Calculated properties

beta-zirconium nitride iodide / r2SCAN+rVV10 / formation energy per atom: -1.65 eV atom⁻¹